Q: What does RPBE give for monoclinic V4Ba2Te3O18 in C2/c, no. 15 (remark: it relaxed far from the starting structure)?
A: The cell volume is 1955 Å³ and the number of formula units Z is 4.

Task: estimate the LAK result for Pb2WO5 in C2/m.
Answer: cell volume (Z = 4) 577.8 Å³

Task: estimate the PBEsol result for rhombohedral ZnCd3S2Se2 in R3m, no. 160.
Answer: cell volume (hexagonal axes, 24 atoms) 599.8 Å³

Task: estimate the PBEsol result for orthorhombic NiRuW2 in Pmm2, no. 25.
Answer: cell volume (Z = 1) 55.21 Å³ and volume per atom 13.80 Å³

Q: What does r2SCAN+rVV10 give for monoclinic TaCaK5P4 in Cc, no. 9?
A: The cell volume (Z = 4) is 1304 Å³ and the volume per atom is 29.64 Å³.

Task: estimate the PBEsol result for triclinic Sn2Nb3TaO12 in P1, no. 1.
Answer: cell volume 232.0 Å³, number of formula units Z 1 and volume per atom 12.89 Å³

Task: estimate the r²SCAN result for rhombohedral TaCrNi2O6 in R3, no. 146.
Answer: cell volume (hexagonal axes) 306.3 Å³ and number of formula units Z 3

Q: What does HSE06+D3 give for triclinic PdSe6I2 in P-1, no. 2?
A: The cell volume (9 atoms) is 270.1 Å³.

Task: estimate the r2SCAN+rVV10 result for cubic sodium hexafluoroniobate in Fm-3m, no. 225.
Answer: cell volume 571.2 Å³ and number of atoms in the cell 32

Q: What does BEEF-vdW give for tetragonal Cu2Ag2TiZr3 in I4mm, no. 107?
A: The cell volume is 295.8 Å³ and the number of atoms in the cell is 16.

Task: estimate the r²SCAN result for trigonal ZrCuS2 in P3m1, no. 156.
Answer: cell volume 72.44 Å³ and number of atoms in the cell 4

Task: estimate the r²SCAN result for orthorhombic MoNbZr4C2N2 in Pmma, no. 51.
Answer: cell volume (Z = 2) 272.2 Å³